Computed values

According to r²SCAN+rVV10 shifted to the HSE06 gap, orthorhombic BaLa2Se4 in Pnma has a theoretical onset above band gap of 0.59 eV, an onset of direct absorption at 10 per μm of 3.26 eV, a direct absorption at 589 nm of 0.00 per μm and an efficiency of an ideal solar cell 0.5 μm thick by direct absorption of 6.7 %. According to r²SCAN shifted to the HSE06 gap, orthorhombic Hf2O13Pb4Sb2 in Imm2 has a theoretical onset above band gap of 1.08 eV, an onset of direct absorption at 10 per μm of 4.18 eV, a direct absorption at 589 nm of 0.00 per μm and an efficiency of an ideal solar cell 0.5 μm thick by direct absorption of 0.9 %. According to r²SCAN+rVV10 shifted to the HSE06 gap, monoclinic C11H9N5O8 in Cc has a theoretical onset above band gap of 0.02 eV, an onset of direct absorption at 10 per μm of 3.30 eV, a direct absorption at 589 nm of 0.00 per μm and an efficiency of an ideal solar cell 0.5 μm thick by direct absorption of 8.9 %. According to r²SCAN shifted to the HSE06 gap, monoclinic O5PTc in C2/c has a theoretical onset above band gap of 0.05 eV, an onset of direct absorption at 10 per μm of 1.30 eV, a direct absorption at 589 nm of 15 per μm and an efficiency of an ideal solar cell 0.5 μm thick by direct absorption of 31.2 %. At the r²SCAN shifted to the HSE06 gap level, Dy3CoGaSe7 in P63 (remark: 4f levels left out) shows a theoretical onset above band gap of 0.00 eV, an onset of direct absorption at 10 per μm of 3.26 eV, a direct absorption at 589 nm of 0.00 per μm and an efficiency of an ideal solar cell 0.5 μm thick by direct absorption of 16.0 %. At the r²SCAN+rVV10 shifted to the HSE06 gap level, hexagonal MgSe2 in P63/mmc shows a theoretical onset above band gap of 0.16 eV, an onset of direct absorption at 10 per μm of 2.38 eV, a direct absorption at 589 nm of 6.8 per μm and an efficiency of an ideal solar cell 0.5 μm thick by direct absorption of 20.0 %. At the r²SCAN shifted to the HSE06 gap level, trigonal Ba3O9Pb2Th in P-3m1 shows a theoretical onset above band gap of 0.75 eV, an onset of direct absorption at 10 per μm of 3.36 eV, a direct absorption at 589 nm of 0.019 per μm and an efficiency of an ideal solar cell 0.5 μm thick by direct absorption of 7.0 %. At the r²SCAN+rVV10 shifted to the HSE06 gap level, Pb2SeBr2 in R-3m shows a theoretical onset above band gap of 0.57 eV, an onset of direct absorption at 10 per μm of 3.09 eV, a direct absorption at 589 nm of 0.25 per μm and an efficiency of an ideal solar cell 0.5 μm thick by direct absorption of 12.3 %. According to r²SCAN+rVV10 shifted to the HSE06 gap, monoclinic As2Ba2Ge in P21/c has a theoretical onset above band gap of 0.29 eV, an onset of direct absorption at 10 per μm of 1.60 eV, a direct absorption at 589 nm of 20 per μm and an efficiency of an ideal solar cell 0.5 μm thick by direct absorption of 22.9 %. At the r²SCAN+rVV10 shifted to the HSE06 gap level, monoclinic CsS6Sb in P21/c shows a theoretical onset above band gap of 0.12 eV, an onset of direct absorption at 10 per μm of 2.95 eV, a direct absorption at 589 nm of 0.00 per μm and an efficiency of an ideal solar cell 0.5 μm thick by direct absorption of 12.9 %. At the r²SCAN+rVV10 shifted to the HSE06 gap level, C19H11NO2 in Pc shows a theoretical onset above band gap of 0.00 eV, an onset of direct absorption at 10 per μm of 2.16 eV, a direct absorption at 589 nm of 0.00 per μm and an efficiency of an ideal solar cell 0.5 μm thick by direct absorption of 19.8 %. At the r²SCAN+rVV10 shifted to the HSE06 gap level, wurtzite indium(III) arsenide in P63mc shows a theoretical onset above band gap of 0.11 eV, an onset of direct absorption at 10 per μm of 2.36 eV, a direct absorption at 589 nm of 7.6 per μm and an efficiency of an ideal solar cell 0.5 μm thick by direct absorption of 12.3 %. At the r²SCAN shifted to the HSE06 gap level, monoclinic H3LaPd2 in Cc shows a theoretical onset above band gap of 0.09 eV, an onset of direct absorption at 10 per μm of 1.64 eV, a direct absorption at 589 nm of 36 per μm and an efficiency of an ideal solar cell 0.5 μm thick by direct absorption of 29.2 %. According to r²SCAN+rVV10 shifted to the HSE06 gap, tetragonal CuInSe4Sn in I-4 has a theoretical onset above band gap of 0.02 eV, an onset of direct absorption at 10 per μm of 2.12 eV, a direct absorption at 589 nm of 9.6 per μm and an efficiency of an ideal solar cell 0.5 μm thick by direct absorption of 31.7 %. At the r²SCAN+rVV10 shifted to the HSE06 gap level, K2MnCr2Se6 in C2/m shows a theoretical onset above band gap of 0.29 eV, an onset of direct absorption at 10 per μm of 1.47 eV, a direct absorption at 589 nm of 14 per μm and an efficiency of an ideal solar cell 0.5 μm thick by direct absorption of 13.3 %. According to r²SCAN shifted to the HSE06 gap, trigonal BaO6RhTa in P312 has a theoretical onset above band gap of 0.04 eV, an onset of direct absorption at 10 per μm of 1.40 eV and an efficiency of an ideal solar cell 0.5 μm thick by direct absorption of 32.0 %. According to r²SCAN shifted to the HSE06 gap, monoclinic AuCs2F6 in C2/m has a theoretical onset above band gap of 0.06 eV, an onset of direct absorption at 10 per μm of 4.67 eV, a direct absorption at 589 nm of 0.00 per μm and an efficiency of an ideal solar cell 0.5 μm thick by direct absorption of 3.1 %. According to r²SCAN+rVV10 shifted to the HSE06 gap, monoclinic C14H16N2O3S in Pc has a theoretical onset above band gap of 0.02 eV, an onset of direct absorption at 10 per μm of 3.22 eV and a direct absorption at 589 nm of 0.00 per μm. According to r²SCAN+U shifted to the HSE06 gap, trigonal F6KTlW in P-31c has a theoretical onset above band gap of 1.27 eV, an onset of direct absorption at 10 per μm of 5.79 eV, a direct absorption at 589 nm of 0.19 per μm and an efficiency of an ideal solar cell 0.5 μm thick by direct absorption of 2.6 %. At the r²SCAN shifted to the HSE06 gap level, rhombohedral Cu3NaTe2 in R-3m shows a theoretical onset above band gap of 0.06 eV, an onset of direct absorption at 10 per μm of 2.26 eV, a direct absorption at 589 nm of 6.5 per μm and an efficiency of an ideal solar cell 0.5 μm thick by direct absorption of 28.7 %. According to r²SCAN+rVV10 shifted to the HSE06 gap, tetragonal BaCsSb in P4/nmm has a theoretical onset above band gap of 0.25 eV, an onset of direct absorption at 10 per μm of 2.30 eV, a direct absorption at 589 nm of 7.4 per μm and an efficiency of an ideal solar cell 0.5 μm thick by direct absorption of 20.9 %. At the r²SCAN+U+rVV10 shifted to the HSE06 gap level, triclinic Br8Co2CsK in P-1 shows a theoretical onset above band gap of 0.04 eV, an onset of direct absorption at 10 per μm of 2.30 eV, a direct absorption at 589 nm of 0.00 per μm and an efficiency of an ideal solar cell 0.5 μm thick by direct absorption of 18.5 %. At the r²SCAN shifted to the HSE06 gap + spin-orbit coupling level, Rb4US5 in I4 shows a theoretical onset above band gap of 0.16 eV, an onset of direct absorption at 10 per μm of 2.80 eV, a direct absorption at 589 nm of 0.00 per μm and an efficiency of an ideal solar cell 0.5 μm thick by direct absorption of 16.7 %. According to r²SCAN+U shifted to the HSE06 gap, trigonal Br6HgTlU in P-31c has a theoretical onset above band gap of 0.02 eV, an onset of direct absorption at 10 per μm of 1.42 eV, a direct absorption at 589 nm of 9.1 per μm and an efficiency of an ideal solar cell 0.5 μm thick by direct absorption of 25.2 %.